We ran r²SCAN+rVV10 on non-crystalline Si$_{0.53}$Al$_{0.24}$B$_{0.18}$Zr$_{0.05}$O$_{1.258}$N$_{0.355}$ (remark: a learned potential made the glass) and found that its optical relative permittivity ε$_{opt}$ is 2.71 and its static permittivity ε$_{s}$ is 6.04.

We ran r²SCAN+rVV10 on ordered NiSe$_{0.5}$S$_{0.5}$ [#187] and found that its ρ$_{calc}$ is 6.36 g cm⁻³, its energy relative to competing phases is 14 meV atom⁻¹ and its atomization energy per atom is 4.32 eV per atom.